First-principles data

K2La2SSe3 in P3m1 / DFT-PBEsol / compression modulus: 35 GPa
hexagonal NY in P6$_{3}$/mmc / DFT (r2SCAN) / compression modulus: 137 GPa
monoclinic Mo$_{2}$S$_{3}$ in P2$_{1}$/m / DFT-PBEsol / compression modulus: 117 GPa
trigonal SeTe$_{3}$Zr$_{2}$ in P-3m1 / r²SCAN+rVV10 / compression modulus: 28 GPa
Ti8C4O3 in C2/m / DFT (r2SCAN) / compression modulus: 223 GPa
orthorhombic HfInSn in Cmcm / DFT-PBEsol / compression modulus: 96 GPa
YPd4CuSn2 in R-3m / DFT (r2SCAN) / compression modulus: 113 GPa
orthorhombic TiW in Pmmn / DFT (r2SCAN) / compression modulus: 193 GPa
hexagonal AlPdTb in P-62m / DFT (r2SCAN) / compression modulus: 101 GPa
rhombohedral F$_{16}$Mn$_{7}$ in R-3 / r²SCAN+U / compression modulus: 70 GPa
Li2PbSnS2Se2 in P-421m / PET-OMat-S (machine-learned potential) / compression modulus: 27 GPa
tetragonal Ga$_{5}$IrZr in P4/mmm / MACE-MPA-0 (machine-learned potential) / compression modulus: 118 GPa
tetragonal Ga$_{6}$NbZr in P4/mmm / DFT (r2SCAN) / compression modulus: 122 GPa
Cu4Al3Te7 in Imm2 / DFT (r2SCAN) / compression modulus: 56 GPa
Mn3CrSe6 in R-3 / DFT (r2SCAN) / compression modulus: 51 GPa
trigonal LaMgP$_{2}$Pt$_{2}$ in P-3m1 / HSEsol / compression modulus: 121 GPa